Calculated properties

Formula, Space group, System, Theory, Result
Hf₆RhIn₂, P-62m, -, r2SCAN, ε2 at 3 eV excluding the intraband (Drude) term 11; ε2 at 5 eV excluding the intraband (Drude) term 9.8
Ni₅O₆, C2/m, temp. 300 K, r2SCAN+U, third- to second-order force ratio F3/F2 in percent at classical thermal displacements 16; 4ph percentage of the scattering rate of heat-carrying modes 4; coherences' conductivity κC as a percentage of total lattice thermal conductivity 3
Sc3Cu3SiGe2, P-62m, -, HSE06, average DOS within approximately ±0.2 eV of the Fermi level 0.108 states/eV per atom
GeSi₅C₆, C222, -, r2SCAN, formation energy from the elements -0.2 eV atom⁻¹